Calculated properties

At the PET-MAD-S 1.6+D3(BJ) (machine-learned potential) level, CsRb2GaF6 [P-1, no. 2] shows a unit cell volume of 190.7 Å³ and a number of atoms in the cell of 10.
At the r2SCAN50 level, CsRbH2Br4 [I422, no. 97] shows a unit cell volume of 519.7 Å³ and a number of formula units Z of 2.
According to MACE-MPA-0 (machine-learned potential), UCu2As2 [P-3m1, no. 164] has a unit cell volume (5 atoms) of 94.30 Å³.
According to r²SCAN, Al2Ga3N3O3 [Pmm2] has a unit cell volume (Z = 1) of 130.8 Å³.
At the r²SCAN level, Fe2CoPt [P4/mmm, no. 123] shows a unit cell volume (4 atoms) of 50.72 Å³.
According to SevenNet-l3i5 (machine-learned potential), Mg2Zn3Se4Te [R3m, no. 160] has a unit cell volume (hexagonal axes) of 786.5 Å³ and a number of formula units Z of 3.
According to r²SCAN, Ga4AlP3As2 [Imm2] has a unit cell volume of 425.5 Å³, a number of atoms in the cell of 20 and a volume per atom of 21.27 Å³.
At the r²SCAN level, ordered Ba0.75Ca0.25Mg2 [R3m, no. 160] shows a unit cell volume (hexagonal axes, 36 atoms) of 1176 Å³ and a volume per atom of 32.67 Å³.
At the r²SCAN level, NbRu2Al [Fm-3m] shows a unit cell volume of 233.1 Å³, a number of atoms in the cell of 16 and a volume per atom of 14.57 Å³.
According to r2SCAN+U, Sc3MoO6 [Ia-3] has a unit cell volume (Z = 8) of 960.8 Å³ and a volume per atom of 12.01 Å³.
At the r2SCAN+rVV10 level, Ga2PSb [R3m, no. 160] shows a unit cell volume (hexagonal axes) of 579.2 Å³, a number of formula units Z of 6 and a volume per atom of 24.13 Å³.
At the r²SCAN level, InS [Fm-3m] shows a unit cell volume of 179.4 Å³ and a number of formula units Z of 4.